hybrid DFT (HSE06) run on LaInO3 (lanthanum indate) (P63/mmc, no. 194) finished: volume of the conventional unit cell = 156.0 Å³, number of atoms in the cell = 10